At the r²SCAN level, MgAu4Zn2Ga (R-3m) shows an interband part of Im ε(ω) at a photon energy of 3 eV of 6.6 and an interband part of Im ε(ω) at a photon energy of 5 eV of 2.9.
At the r2SCAN+U+rVV10 level, cupric molybdate-III shows a maximum local magnetic moment of 0.72 Bohr magnetons, a saturation magnetic polarisation Js of 0.00 T and an energy gain of the FM state over the most stable alternative spin configuration of -12 meV per magnetic atom.
According to r²SCAN, MoCrGaC (P-6m2) has an interband part of Im ε(ω) at a photon energy of 0.5 eV of 46, an interband part of Im ε(ω) at a photon energy of 0.75 eV of 38, an interband part of Im ε(ω) at a photon energy of 1 eV of 38, an interband part of Im ε(ω) at a photon energy of 1.25 eV of 32, an interband part of Im ε(ω) at a photon energy of 1.5 eV of 26 and an interband part of Im ε(ω) at a photon energy of 2 eV of 18.
According to r2SCAN+rVV10 with HSE06 band edges, a tetragonal MgF2(110)/cubic CsH(100) junction, coincidence cell 2 has a band offset VBM(MgF2) − VBM(CsH) of -4.64 eV and a band offset CBM(MgF2) − CBM(CsH) of 1.77 eV.